At the r2SCAN+rVV10 level, EuCd₇Zn₈Te₈Se₈ (R3m) shows a unit cell volume (hexagonal axes, Z = 3) of 2772 Å³. At the r²SCAN level, In₄PAs₂Sb (Pmm2) shows a unit-cell volume of 234.8 Å³, a number of atoms in the cell of 8 and a volume per atom of 29.35 Å³. According to r2SCAN+rVV10, C₁₆H₁₆N₂O₂Pd (P2₁/c) has a unit cell volume (74 atoms) of 660.1 Å³. At the r2SCAN+rVV10 level, K2PtTe (P63/mmc) shows a unit cell volume (8 atoms) of 225.5 Å³. According to HISS, Ti₅Mo₄ (P-3m1) has a volume of the conventional unit cell of 143.6 Å³ and a number of formula units Z of 1. According to r²SCAN, MgTiCoRh (F-43m) has a unit cell volume of 221.8 Å³ and a number of atoms in the cell of 16. At the r2SCAN+rVV10 level, Ca₄CoHf₅Ti₅SbO₂₈ (P1) shows a unit cell volume (44 atoms) of 504.2 Å³. According to r²SCAN, Y₂Ti₃O₉ (Pnma) has a volume of the unit cell (56 atoms) of 652.4 Å³ and a volume per atom of 11.65 Å³. According to r²SCAN, wurtzite zinc monoselenide has a unit cell volume (Z = 2) of 91.07 Å³. At the r2SCAN+rVV10 level, Hf2TiCoV4Ge4 (Amm2) shows a volume of the conventional unit cell (Z = 2) of 369.4 Å³. According to HSE06, KYHfTiO₆ (F-43m) has a volume of the conventional unit cell (Z = 4) of 499.2 Å³. At the r2SCAN+D3(BJ)-ATM level, RbLiTeO₄ (I-4) shows a cell volume V of 253.5 Å³ and a number of atoms in the cell of 14. At the r²SCAN level, Li₈AlN (P3m1) shows a unit cell volume (Z = 2) of 369.4 Å³. According to HSE06, LaInSi2 (P-3m1) has a cell volume of 188.5 Å³ and a number of atoms in the cell of 8. According to HSE06, Ag₃Sn₂ (C2/m) has a unit-cell volume (Z = 2) of 218.8 Å³. According to r²SCAN, Mg2Cu3 (Cmce) has a cell volume (Z = 4) of 310.0 Å³.